DFT results

Compound  Space group  System  Functional  Remark  Result
SrBiAlS4  P21/m  -  r2SCAN+rVV10 shifted to the HSE06 gap  -  calculated offset of the absorption onset above the band gap 0.13 eV; photon energy at which the direct absorption coefficient reaches 10 μm⁻¹ 3.04 eV; optical absorption coefficient for vertical transitions at a wavelength of 589 nm 0.00 per μm; ideal PCE at 0.5 μm absorber thickness (direct transitions only) 7.5 %
Ba2LaAl2As4  C2/m  -  r2SCAN+rVV10  -  Im ε_inter at ħω = 0.5 eV 14; Im ε_inter at ħω = 0.75 eV 7.0; Im ε_inter at ħω = 1 eV 3.8; Im ε_inter at ħω = 1.25 eV 2.7; Im ε_inter at ħω = 1.5 eV 2.2; Im ε_inter at ħω = 2 eV 4.7
ordered PbSi1.5Ge2.5  R3m  -  PET-OMat-S (machine-learned potential)  -  average volume per atom 26.1 Å^3/atom
NiAlCrO4  P4122  -  r2SCAN+U  -  energy above hull (E_hull) 0.0 meV per atom; ρ_calc 4.92 g/cm³
Mg2Au3Al (130)  Cmmm  outermost layer Au, subsurface Mg2Al  r2SCAN  -  WF 4.13 eV
La3RhAl3Sn2  P-62m  -  PET-OMat-S (machine-learned potential)  -  lowest ω_opt(Γ) (< 0 if imaginary) 70.06 cm⁻¹
TaN  P-62m  holes  HSE06 + SOC  -  peak thermoelectric power factor per relaxation time at 300 K 0.0013 ×10¹⁰ W/(m K² s); peak thermoelectric power factor per relaxation time at 600 K 0.00073 ×10¹⁰ W/(m K² s); peak thermoelectric power factor per relaxation time at 900 K 0.00078 ×10¹⁰ W/(m K² s)
NiPtAl2  I-4m2  -  MACE-MPA-0 (machine-learned potential)  -  formation energy per atom -0.75 eV/atom
Mg5IrAg4  P4/mmm  -  r2SCAN  -  C11 117 GPa; C12 65.5 GPa; C13 72.8 GPa; C33 83.7 GPa; C44 60.9 GPa; C66 60.2 GPa
K2Sn(OH)6  R-3  electrons  r2SCAN + SOC  -  Seebeck coefficient S at T = 300 K and doping concentration 1e+18 cm⁻³ -386 μV K⁻¹; Seebeck coefficient S at T = 300 K and doping concentration 1e+19 cm⁻³ -197 μV K⁻¹; Seebeck coefficient S at T = 300 K and doping concentration 1e+20 cm⁻³ -60 μV K⁻¹
MoOF3  Cm  -  r2SCAN+U+rVV10  -  largest sphere-integrated spin magnetic moment 0.95 μB
ScNbO4  I41/amd  -  HSE06  -  ρ_calc 4.298 g/cm³; ⟨dNN⟩ 1.873 Å; a-axis lattice constant 6.879 Å; cell length c 6.593 Å; mean Nb-site bond distance (CN = 4) 1.830 Å
LaMgIO6  P-31c  -  HSE06  -  calculated electronic band gap 5.25 eV
BaB2Se6  Cmce  evaluated at temperature T = 300 K  r2SCAN  -  cubic-to-harmonic force ratio in percent at classical thermal displacements 17; 4ph percentage of the scattering rate of heat-carrying modes 27; wave-like tunneling share of κL in percent 30
Im-3m Cr(100) on I-42d AgGaS2(101)  -  -  r2SCAN+rVV10  this method failed a lab check: work of separation  work of separation W_sep 2.04 J/m2
LaZn4  Cmcm  -  r2SCAN  metallic, and in good metals electrons carry most of the heat  Wiedemann–Franz estimate of κe at T = 300 K 16 W/(m K); Pugh ratio (K/G) 2.21; longitudinal sound velocity vL 4.18 km/s; transverse sound velocity 2.22 km/s; Debye velocity 2.48 km/s; characteristic Debye temperature Θ 275 K; glass limit of κ_lat 0.67 W/(m K)
interface of AlxGa1−xN (x = 0.1875) with aluminum nitride on a (10−10) Al0.5625Ga0.4375N substrate  -  -  HSE06 + SOC  -  conduction band lineup (AlN measured from Al0.1875Ga0.8125N) 1.01 eV; calculated band gap of Al0.1875Ga0.8125N 3.75 eV; calculated band gap of AlN 5.50 eV
Eu2VSbO7  Ima2  -  r2SCAN  -  shortest V–O bond length 1.78 Å; shortest Sb–O bond length 1.98 Å; shortest Eu–O bond length 2.24 Å
Na2UCl6  P42/mnm  -  r2SCAN+U  -  spontaneous magnetization 0.090 T
t-HfO2 (101)  -  outermost layer O, subsurface O and 2 Hf  r2SCAN  -  calculated surface gap 5.01 eV
CdZnSeS  R3m  -  r2SCAN+rVV10  -  average volume per atom 23.7 Å^3/atom
C6H14CuN4O12  P-1  -  vdW-DF-C09  -  highest spin moment of any atom 0.608 μB
Ru3PtGa4  R-3m  -  r2SCAN+D3(BJ)  -  density of states within about 0.2 eV of the Fermi energy 0.273 states/eV per atom
La6Ni2Al  Immm  -  r2SCAN  -  reflectivity for light of wavelength 450 nm 56 %; reflectivity for light of wavelength 550 nm 60 %; reflectivity for light of wavelength 633 nm 61 %; reflectivity for light of wavelength 650 nm 61 %
YSc2In2N5  Cm  +3% biaxial strain in the (001) plane  PBEsol  doubtful  static dielectric constant ε0 84.3
a-(Al2O3)0.653(SiO2)0.347  -  -  r2SCAN+rVV10  a learned potential made the glass  volumetric mass density 3.030 g/cm³; elastic modulus 134.455 GPa; average cation CN 4.439; average bond length 1.780 Å; energy of formation from the elements -3.144 eV/atom
Lu3Au3Sb4  I-43d  evaluated at temperature T = 600 K  r2SCAN  -  lattice thermal conductivity 0.54 W/(m K); κ_lat without phonon-isotope scattering 0.55 W/(m K); polycrystalline lattice thermal conductivity (100 nm grain size) 0.45 W/(m K); phonon thermal diffusivity 0.31 mm²/s; CV per unit volume 1.75 MJ/(m³ K); Cv-weighted anharmonic phonon linewidth as % of frequency 4.3
GeSeS  Pmmn  superlattice with 4/4 periodicity  HSE06+D3(BJ)  -  median ħω of optical transitions 6.404 eV
Cs4NaNp3O12  Immm  -  r2SCAN shifted to the HSE06 gap  -  static refractive index n(0) 1.96; ε∞ 3.85; refractive index at 589 nm 2.01; birefringence Δn at long wavelengths 0.028; birefringence Δn at 589 nm 0.035; Vd 27
Ti3W(PO4)6  R3  Ti vacancy, site 3a at 0 0 0.22  r2SCAN with HSE06 band edges  further charges may be stable  ε(2+/3+) − Ev 1.15 eV; Ec − ε(2+/3+) 2.79 eV; ε(+/2+) − Ev 1.18 eV; Ec − ε(+/2+) 2.75 eV; ε(-/0) − Ev 1.55 eV; Ec − ε(-/0) 2.38 eV
Ce2Rh3Bi5  Cmc21  -  r2SCAN  -  average volume per atom 24.4 Å^3/atom
Fe4Al3GaGe4  I4mm  -  r2SCAN  -  ρ_calc 6.521 g/cm³; ⟨dNN⟩ 2.439 Å; a-axis lattice constant 5.577 Å; cell length c 10.88 Å; average distance d_avg from Al to the 10 nearest atoms 2.645 Å; average distance d_avg from Ga to the 10 nearest atoms 2.660 Å